## Ge3S5Se (R3, rhombohedral)
r2SCAN+rVV10 results
unit cell volume (hexagonal axes): 550.5 Å³
number of atoms in the cell: 27

## Hf3Ir4Ni4Zr (Cm, monoclinic)
r2SCAN+rVV10 results
cell volume: 372.0 Å³
number of formula units Z: 2
volume per atom: 15.50 Å³

## VS2 (vanadium disulfide) (P63mc, hexagonal)
r2SCAN+rVV10 results
remark: not the ground state; doubtful
cell volume V: 103.7 Å³
number of formula units Z: 2

## Sr3N2 (strontium nitride) (R-3c, rhombohedral)
PET-OMAD-S (machine-learned potential) results
unit cell volume (hexagonal axes, 30 atoms): 657.3 Å³

## Ag16Al8In7ScSe32 (I-4, tetragonal)
HSEsol results
cell volume V: 3268 Å³
number of atoms in the cell: 128

## C2Co2LuY (Fmmm, orthorhombic)
DFT-PBEsol results
volume of the conventional unit cell: 680.0 Å³
number of formula units Z: 8

## Na6ZnS4 (P63mc)
PET-OMAD-S (machine-learned potential) results
cell volume V: 467.5 Å³
number of atoms in the cell: 22
volume per atom: 21.25 Å³

## AlF5HLu (I4mm, tetragonal)
DFT-r2SCAN results
volume of the conventional unit cell (Z = 2): 238.1 Å³

## Cl2KTl (R-3m, rhombohedral)
DFT-HSE06 results
volume of the conventional unit cell (hexagonal axes, Z = 3): 399.5 Å³

## Rh7Tl (Fm-3m, cubic)
r2SCAN+SOC results
volume of the conventional unit cell: 466.6 Å³
number of formula units Z: 4

## PtRh2 (Pnma, orthorhombic)
PET-OMat-S (machine-learned potential) results
conventional cell volume: 174.5 Å³
number of formula units Z: 4

## Ag2Ba (P6/mmm, hexagonal)
DFT-r2SCAN results
unit-cell volume: 89.43 Å³
number of formula units Z: 1